Calculated properties

formula  symmetry  case  functional  intragranular κ$_{lat}$ along the a axis (grain size 100 nm) [W m⁻¹ K⁻¹]  phonon thermal conductivity in the b direction inside one 100 nm grain [W m⁻¹ K⁻¹]  κ$_L$ along c in a single 100 nm grain [W m⁻¹ K⁻¹]
CaFe$_2$Si$_4$O$_{12}$  C2  temp. 300 K  r2SCAN+U  3.4  3.2  5.0
InPSe3S  P1  at 300 K  r2SCAN+rVV10  1.4  1.4  1.6